Calculated properties

orthorhombic triiron boride, B 1s XPS peak, reference: ZrB2, in space group 191 by DFT (r2SCAN) -> binding energy from the Fermi level 187.43 eV, binding energy shift -0.47 eV, initial state part of the shift -0.08 eV, screening part of the shift -0.39 eV
O<sub>2</sub>PdRb<sub>2</sub>(010) (space group Immm), 9.2 Å film by DFT (r2SCAN) -> surface energy 1.0 J/m2
Cr<sub>2</sub>Ir<sub>3</sub>Ti (space group Pmma) by DFT (r2SCAN) -> largest atomic moment 2.79 μB, magnetisation 0.00 T, size of the spin polarisation at Fermi level 0.00 %, lead of parallel spins over the best other order -128 meV per magnetic atom
AlOPYb (space group Pmc2<sub>1</sub>) by DFT (r2SCAN) -> field gradient Vzz (Al) 1.74 ×10²¹ V/m², field gradient's asymmetry (Al) 0.38, quadrupole coupling size (Al) 6.15 MHz, highest NQR line (Al) 1.80 MHz, field gradient Vzz (P) 3.97 ×10²¹ V/m², field gradient's asymmetry (P) 0.97
Cl<sub>5</sub>CrCs<sub>2</sub> (space group P4/mmm) by hybrid DFT (HSE06) -> theoretical least direct gap 3.08 eV
Mo4S5Se2Te, Sb substituting for Se (site 2 of 2) in a sheet, 1 in 8 by r2SCAN+rVV10 (remark: doubtful: it includes the strain energy of another functional's geometry) -> substitution energy 2.1 eV
CsLuSeTe (space group R3m) by DFT (r2SCAN) (remark: without LO-TO splitting) -> top optical phonon 159 cm-1
Tl2In3I5 (space group C2/m) by r2SCAN+rVV10 -> elastic constant (C44) 5.6 GPa, elastic constant (C55) 10.7 GPa, elastic constant (C66) 18.1 GPa, elastic constant (C15) -3.4 GPa, elastic constant (C25) -7.6 GPa, elastic constant (C35) 11.1 GPa
Ge<sub>6</sub>Mg<sub>4</sub>Rh<sub>7</sub> (space group Im-3m) by DFT (r2SCAN) -> bulk modulus 146 GPa
S<sub>5</sub>SnVY (space group P2<sub>1</sub>/m) by r2SCAN+rVV10 -> energy of formation -1.3 eV/atom
La2AlGe6 (space group C2/m) by DFT (r2SCAN) -> quadrupole coupling size (Al) 5.07 MHz, highest NQR line (Al) 1.36 MHz
Bi<sub>2</sub>Ga<sub>2</sub>In<sub>3</sub>P<sub>3</sub> (space group R3m) by DFT (r2SCAN) -> energy of formation -0.1 eV/atom
AgCdCuSe<sub>4</sub>Si (space group I-4) by HSE06+SOC -> undoped Seebeck coefficient (a, 900 K) -523 μV/K, undoped Seebeck coefficient (c, 900 K) -543 μV/K
BiCr2TiO8 (space group Cmmm) by r2SCAN+U -> plasma frequency 1.00 eV, rms Fermi velocity 1.55 ×10⁵ m/s, resistivity times mean free path 83.5 ×10⁻¹⁶ Ω m², lowest plasma frequency 0.47 eV, highest plasma frequency 1.38 eV, resistivity times mean free path along best axis 45.5 ×10⁻¹⁶ Ω m²
zircon-type ZrSiO<sub>4</sub>(100) deposited on monoclinic Gd<sub>3</sub>BiO<sub>3</sub>(001) by r2SCAN+rVV10 -> work of separation 0.787 J/m², shortest distance across 2.34 Å, interface dipole 1.23 eV
Au<sub>2</sub>Ni<sub>2</sub>Se<sub>5</sub> (space group R-3m) by r2SCAN+rVV10 -> energy of formation -0.1 eV/atom